Calculated properties

| Crystal | Symmetry | Theory | Result |
|---|---|---|---|
| KGaSn | P6₃/mmc | r²SCAN | conventional cell volume (6 atoms) 197.3 Å³ |
| Ca₂CoNiN₂ | Pmmm | LDA | unit-cell volume (6 atoms) 82.98 Å³ |
| Ga5PAs4 | I-4m2 | GGA-PBE | unit-cell volume 462.6 Å³; number of formula units Z 2 |
| Ir₂S₃ | Pbcn | GGA-PBEsol | volume of the unit cell 309.0 Å³; number of atoms in the cell 20 |
| Ni₃TeO₆ | R-3 | r²SCAN+U | conventional cell volume (hexagonal axes) 653.4 Å³; number of formula units Z 6 |
| Sr₂Rh₄SnSb₃ | P-4m2 | r²SCAN | unit-cell volume (Z = 1) 220.2 Å³ |
| PbS | R3m | r²SCAN | volume of the unit cell (hexagonal axes, Z = 9) 573.4 Å³ |
| SmPd₂Pb | Pmma | r²SCAN | unit-cell volume 176.9 Å³; number of atoms in the cell 8; volume per atom 22.11 Å³ |
| Ta₂GeC | P6₃/mmc | OFR2 | volume of the conventional unit cell 112.5 Å³; number of atoms in the cell 8; volume per atom 14.06 Å³ |
| LaMgAu₄Ga₂ | R-3m | r²SCAN | unit cell volume (hexagonal axes, 24 atoms) 475.2 Å³ |
| Cs₄Na₄PoTe₃ | I4mm | GGA-PBEsol | volume of the unit cell (Z = 2) 952.6 Å³ |
| Cd3ZnSTe3 | Amm2 | B3PW91 | unit cell volume 500.6 Å³; number of formula units Z 2 |